Computed values

Crystal, Symmetry, Method, Result
RbGeSbI6, "P312, no. 149", DFT-r2SCAN, conventional cell volume 423.6 Å³; number of formula units Z 1
LaOF (lanthanum oxyfluoride), "P4/nmm, no. 129", DFT-PBEsol, conventional cell volume 83.00 Å³; number of formula units Z 2; volume per atom 13.83 Å³
pyrochlore calcium pyrotantalate, -, SCAN, conventional cell volume (88 atoms) 1131 Å³; volume per atom 12.85 Å³
ThRuSi2, Cmcm, DFT-r2SCAN, conventional cell volume (16 atoms) 299.7 Å³; volume per atom 18.73 Å³
Sn3Si5GeC3, Cm, PET-OMAD-S (machine-learned potential), conventional cell volume 433.0 Å³; number of formula units Z 2
HgSbAs, R3m, rev-vdW-DF2, "conventional cell volume (hexagonal axes, 9 atoms) 258.8 Å³"
LiAgAl2Te4, "I-4, no. 82", HSE06+D3, conventional cell volume 456.6 Å³; number of formula units Z 2
Mg3ZnO4, "P4/mmm, no. 123", r2SCAN+rVV10, conventional cell volume 74.73 Å³; number of formula units Z 1; volume per atom 9.341 Å³
NaGe3As3, "Pmc2_1, no. 26", r2SCAN+rVV10, conventional cell volume 338.5 Å³; number of atoms in the cell 14
V5Pd, "P4/mmm, no. 123", PET-OMAD-S (machine-learned potential), conventional cell volume 79.34 Å³; number of atoms in the cell 6
MnRhSb, "P4/nmm, no. 129", DFT-r2SCAN, conventional cell volume 110.3 Å³; number of formula units Z 2
AgCd2GaO4, "P2/m, no. 10", DFT-PBE, conventional cell volume (Z = 1) 103.6 Å³
La2Ag2O5, "C2/m, no. 12", PET-OMAD-S (machine-learned potential), conventional cell volume 270.2 Å³; number of formula units Z 2
LaAuSn, "P6_3mc, no. 186", DFT-PBEsol, conventional cell volume 151.4 Å³; number of formula units Z 2
CsKHgS2, Cmme, r2SCAN+rVV10, conventional cell volume 669.2 Å³; number of formula units Z 4
Rb2AuCuTe2, "C2/m, no. 12", rev-vdW-DF2, conventional cell volume (Z = 2) 462.2 Å³
Ag5Mn3Cl16, "Cm, no. 8", r2SCAN+U+rVV10, conventional cell volume (48 atoms) 1114 Å³; volume per atom 23.21 Å³
TlCuZrS3, "Cmcm, no. 63", r2SCAN+rVV10, conventional cell volume 507.6 Å³; number of atoms in the cell 24
LaCa, "R-3m, no. 166", r2SCAN+D3(BJ), "conventional cell volume (hexagonal axes, 6 atoms) 233.9 Å³"
HfTa4N4, I4/m, SG4, conventional cell volume (Z = 2) 207.9 Å³
GeSi4, R3m, GFN1-xTB (tight binding), conventional cell volume (hexagonal axes) 672.4 Å³; number of atoms in the cell 30
BaNiO2, "Cmcm, no. 63", DFT-PBEsol, conventional cell volume (Z = 4) 244.2 Å³; volume per atom 15.26 Å³
RbLiFe2O4, "Pma2, no. 28", r2SCAN+U, conventional cell volume (16 atoms) 241.6 Å³; volume per atom 15.10 Å³
cubic CdO2, Pa-3, vdW-DF-C09, conventional cell volume 150.4 Å³; number of formula units Z 4; volume per atom 12.54 Å³
HfTiNb2N4, P2/m, DFT-r2SCAN, conventional cell volume (8 atoms) 85.21 Å³; volume per atom 10.65 Å³
Li4WO5, "I4, no. 79", DFT-r2SCAN, conventional cell volume (Z = 2) 176.6 Å³; volume per atom 8.830 Å³
zinc-blende BeSe, F-43m, DFT-HSE06, conventional cell volume 136.7 Å³; number of atoms in the cell 8
Au3Ga, "Immm, no. 71", PET-OMat-S (machine-learned potential), conventional cell volume 141.9 Å³; number of atoms in the cell 8; volume per atom 17.74 Å³
Li2ScBiS4, C2/m, MACE-MPA-0 (machine-learned potential), conventional cell volume (16 atoms) 320.4 Å³; volume per atom 20.03 Å³
Lu2VO5, "Cmcm, no. 63", r2SCAN+U, conventional cell volume (Z = 4) 396.2 Å³; volume per atom 12.38 Å³
B20 iron germanide, -, DFT-PBEsol, conventional cell volume 97.12 Å³; number of formula units Z 4
Ge5Te3, "R-3m, no. 166", r2SCAN+rVV10, conventional cell volume (hexagonal axes) 1307 Å³; number of formula units Z 6